Simulation summary

MnVCaP2 (I-4m2)
functional: LDA
remark: doubtful: it includes the strain energy of another functional's geometry
energy of formation: -0.85 eV per atom

Pd4Au3Sb2 (C2/m)
functional: r2SCAN
field gradient Vzz (Sb): 13.4 ×10²¹ V/m²
field gradient's asymmetry (Sb): 0.01
quadrupole coupling size (Sb): 177 MHz
highest NQR line (Sb): 53.0 MHz